Computed values

Compound & Space group & System & expt. & Method & Remark & Result \\
\hline
Al$_3$B$_8$Sc & P6/mmm & - & - & DFT (PBEsol) & - & average linear CTE at 300 K 8.688 ppm/K; average Grüneisen parameter at 300 K 1.663; heat capacity at 300 K under constant pressure 193.1 J/(mol K); standard entropy at 298.15 K 141.7 J/(mol K) \\
HfOTiZr$_2$ & P4/mmm & - & - & r2SCAN meta-GGA & - & convex hull distance ΔE$_{hull}$ 76 meV per atom; cohesive energy of the solid 6.21 eV atom⁻¹; DOS at E$_F$ 0.94 per eV per atom; γ$_{bare}$ 11.10 mJ/(mol K²); crystallographic density D$_x$ 8.12 g cm⁻³; formation energy with SOC -1.162 eV atom⁻¹ \\
CoAu2CuIn & P3m1 & - & - & PBEsol+DMFT & - & electronic specific-heat coefficient γ 19.080 mJ/(mol K²) \\
GaIrSn$_3$ & C2/m & - & - & r2SCAN meta-GGA & - & convex hull distance ΔE$_{hull}$ 109 meV per atom; cohesive energy of the solid 4.08 eV atom⁻¹; DOS at E$_F$ 0.32 per eV per atom; γ$_{bare}$ 3.80 mJ/(mol K²); crystallographic density D$_x$ 9.21 g cm⁻³; formation energy with SOC -0.121 eV atom⁻¹ \\
GaLa$_2$Pd$_2$ & P4/mbm & - & - & r2SCAN meta-GGA & - & convex hull distance ΔE$_{hull}$ 44 meV per atom; cohesive energy of the solid 4.61 eV atom⁻¹; DOS at E$_F$ 0.64 per eV per atom; γ$_{bare}$ 7.60 mJ/(mol K²); crystallographic density D$_x$ 7.84 g cm⁻³ \\
CuLa$_2$Pd$_4$Sb$_3$ & P$\bar{4}$m2 & - & - & r2SCAN meta-GGA & - & convex hull distance ΔE$_{hull}$ 16 meV per atom; cohesive energy of the solid 4.47 eV atom⁻¹; DOS at E$_F$ 0.34 per eV per atom; γ$_{bare}$ 8.1 mJ/(mol K²); crystallographic density D$_x$ 8.67 g cm⁻³; formation energy with SOC -0.889 eV atom⁻¹ \\
Al$_5$Ni$_2$Zr & I4/mmm & - & - & PBEsol+DMFT & - & electronic specific-heat coefficient γ 5.984 mJ/(mol K²) \\
KNaSe & Pnma & - & - & r2SCAN+rVV10 & - & constant-volume heat capacity at 50 K 30.6 J/(mol K); constant-volume heat capacity at 100 K 56.4 J/(mol K); constant-volume heat capacity at 200 K 69.3 J/(mol K); constant-volume heat capacity at 298 K 72.3 J/(mol K); constant-volume heat capacity at 600 K 74.1 J/(mol K); constant-volume heat capacity at 1000 K 74.7 J/(mol K) \\
InTi$_3$Zn$_2$ & P4/mmm & - & - & r2SCAN meta-GGA & - & convex hull distance ΔE$_{hull}$ 16 meV per atom; cohesive energy of the solid 3.49 eV atom⁻¹; DOS at E$_F$ 0.40 per eV per atom; γ$_{bare}$ 5.70 mJ/(mol K²); crystallographic density D$_x$ 6.46 g cm⁻³ \\
As$_2$Mo & C2/m & - & - & PBEsol+DMFT & - & electronic specific-heat coefficient γ 2.694 mJ/(mol K²) \\
NiPt & R-3m & double counting: fixed, bands: pbesol, kelvin: 600 & Pt0.5Ni0.5 (alloy, disordered fcc, Fm-3m): band gap = 0 eV (a metal, no gap), Sommerfeld coefficient = 12.81 mJ/(mol K²) (polycrystal, disordered, low-temperature specific heat) & PBEsol+DMFT at 600 K with a fixed double counting, paramagnetic & - & band gap of the paramagnetic state from DMFT 0.0 eV; DMFT quasiparticle mass enhancement m*/m$_b$ 2.03; DMFT-calculated electronic heat capacity coefficient per f.u. 20.8 mJ/(mol K²); largest long-lived local moment along one axis in paramagnetic DMFT 0.46 μ_B; maximum instantaneous local moment along a single axis (DMFT) 1.06 μ_B \\
half-Heusler MgCuSb & F-43m & - & - & r2SCAN meta-GGA & - & convex hull distance ΔE$_{hull}$ 0.0 meV per atom; cohesive energy of the solid 3.05 eV atom⁻¹; DOS at E$_F$ 0.11 per eV per atom; γ$_{bare}$ 0.75 mJ/(mol K²); crystallographic density D$_x$ 5.88 g cm⁻³; formation energy with SOC -0.335 eV atom⁻¹ \\
GeSc$_6$Te$_5$ & C2/m & - & - & r2SCAN meta-GGA & - & convex hull distance ΔE$_{hull}$ 14 meV per atom; cohesive energy of the solid 4.57 eV atom⁻¹; DOS at E$_F$ 0.64 per eV per atom; γ$_{bare}$ 18.1 mJ/(mol K²); crystallographic density D$_x$ 5.45 g cm⁻³; formation energy with SOC -1.283 eV atom⁻¹ \\
Au$_2$Ca$_2$Sc & P4/mbm & - & - & r2SCAN meta-GGA & - & convex hull distance ΔE$_{hull}$ 86 meV per atom; cohesive energy of the solid 3.68 eV atom⁻¹; DOS at E$_F$ 0.69 per eV per atom; γ$_{bare}$ 8.15 mJ/(mol K²); crystallographic density D$_x$ 6.93 g cm⁻³; formation energy with SOC -0.692 eV atom⁻¹ \\
YBi2O4Cl & P4/mmm & - & - & r2SCAN meta-GGA & - & constant-volume heat capacity at 50 K 44.0 J/(mol K); constant-volume heat capacity at 100 K 90.4 J/(mol K); constant-volume heat capacity at 200 K 144.8 J/(mol K); constant-volume heat capacity at 298 K 169.6 J/(mol K); constant-volume heat capacity at 600 K 191.2 J/(mol K); constant-volume heat capacity at 1000 K 196.0 J/(mol K) \\
SiO$_2$–B$_2$O$_3$–Al$_2$O$_3$ glass (80.2 mol% SiO$_2$, 11.4 mol% B$_2$O$_3$, 8.4 mol% Al$_2$O$_3$) & - & - & - & r2SCAN+rVV10 & a learned potential made the glass; the cells have voids & phonon contribution to the entropy at 300 K 1.70 k_B per atom; zero-point energy 107 meV per atom \\
Ti4AlSb2 & I4/mcm & - & - & r2SCAN+DMFT at 600 K with a fixed double counting & - & magnetic-ion share of the DMFT DOS at the gap edge where that share is smaller (0 if gapless or if a wide band sets the gap) 0.00 %; electronic heat capacity coefficient by DMFT 32.62 mJ/(mol K²) \\
S$_4$Sr$_2$V & Pnma & - & - & r2SCAN meta-GGA & - & convex hull distance ΔE$_{hull}$ 75 meV per atom; cohesive energy of the solid 4.65 eV atom⁻¹; DOS at E$_F$ 0.25 per eV per atom; γ$_{bare}$ 4.13 mJ/(mol K²); crystallographic density D$_x$ 3.41 g cm⁻³ \\
La$_2$Ni$_2$Sc & P4/mbm & - & - & r2SCAN meta-GGA & - & convex hull distance ΔE$_{hull}$ 128 meV per atom; cohesive energy of the solid 4.43 eV atom⁻¹; DOS at E$_F$ 1.02 per eV per atom; γ$_{bare}$ 12.05 mJ/(mol K²); crystallographic density D$_x$ 6.47 g cm⁻³ \\
RbYbHfF7 & Cmcm & - & - & r2SCAN meta-GGA & - & convex hull distance ΔE$_{hull}$ 2 meV per atom; cohesive energy of the solid 5.44 eV atom⁻¹; DOS at E$_F$ 0.10 per eV per atom; γ$_{bare}$ 2.3 mJ/(mol K²); crystallographic density D$_x$ 5.69 g cm⁻³; formation energy with SOC -3.901 eV atom⁻¹ \\
Mg2Ti4CN & P-3m1 & - & - & r2SCAN meta-GGA & - & convex hull distance ΔE$_{hull}$ 56 meV per atom; cohesive energy of the solid 5.10 eV atom⁻¹; DOS at E$_F$ 0.59 per eV per atom; γ$_{bare}$ 11.20 mJ/(mol K²); crystallographic density D$_x$ 3.67 g cm⁻³ \\
tetragonal Sc$_{2}$Mg$_{2}$CuAuZn$_{2}$ & #115 & - & - & r2SCAN meta-GGA & - & convex hull distance ΔE$_{hull}$ 24 meV per atom; cohesive energy of the solid 3.13 eV atom⁻¹; DOS at E$_F$ 0.49 per eV per atom; γ$_{bare}$ 9.20 mJ/(mol K²); crystallographic density D$_x$ 6.36 g cm⁻³; formation energy with SOC -0.425 eV atom⁻¹ \\
Cu$_2$Ge$_2$LaMg$_2$ & R$\bar{3}$m & - & - & r2SCAN meta-GGA & - & convex hull distance ΔE$_{hull}$ 30 meV per atom; cohesive energy of the solid 3.73 eV atom⁻¹; DOS at E$_F$ 0.23 per eV per atom; γ$_{bare}$ 3.85 mJ/(mol K²); crystallographic density D$_x$ 5.77 g cm⁻³ \\
InS$_6$Ti$_3$ & R$\bar{3}$ & - & - & r2SCAN meta-GGA & - & convex hull distance ΔE$_{hull}$ 38 meV per atom; cohesive energy of the solid 4.80 eV atom⁻¹; DOS at E$_F$ 0.38 per eV per atom; γ$_{bare}$ 9.1 mJ/(mol K²); crystallographic density D$_x$ 3.22 g cm⁻³ \\